| compound | space group | theory | magnetic moment [μB per formula unit] |
|---|---|---|---|
| TlAgCd2Se4 | I-42m | r2SCAN | 0.00 |